DFT results

## Hf₄NbS₈Te₂ (P3m1), +2% uniaxial strain along [11-20]
PBEsol+DMFT results
largest lasting moment of a d shell in the paramagnet: 0.312 μB
largest instantaneous moment of a d shell: 1.756 μB
mass enhancement of the quasiparticles: 1.175

## In₃B₂As₄Sb (R3m), on the lattice of Ga3B2As4Sb
r2SCAN results
mean distance to the nearest neighbour: 2.251 Å
mean distance from the In site to its 4 nearest neighbours: 2.498 Å